IrNi$_{7}$Ta$_{4}$ (space group C2/m) / MACE-MPA-0 (machine-learned potential) / VRH shear modulus G 85.17 GPa / Hill-averaged Young's modulus 226.5 GPa / max. Γ phonon freq. (computed cell) 224.6 cm⁻¹ / formation energy referenced to the Cmmm phases of TaIr$_{2}$ and TaNi$_{2}$ -16.01 meV atom⁻¹ / Poisson's ratio ν$_{H}$ in the Hill approximation 0.330 / longitudinal acoustic velocity (polycrystalline average) 4.951 km s⁻¹